DFT results

[DFT (r2SCAN)] BaKP (F4̄3m) (remark: doubtful: two programs disagree under PBEsol): refractive index at 193 nm = 1.482
[DFT (r2SCAN)] Cu₃Pt (I4/mmm) (remark: doubtful: two programs disagree under PBEsol): refractive index at 193 nm = 1.275
[hybrid DFT (HSE06)] Sr2HfPtO6 (Fm-3m), at 10 GPa (remark: doubtful: two programs disagree under PBEsol): refractive index at 193 nm = 2.680, extinction coefficient at 193 nm = 0.342